* Ba12CoHf10NbO36 (space group R3m): r2SCAN+rVV10 density 7.99 g/cm³, energy above competing phases 27 meV/atom, cohesive energy 7.02 eV/atom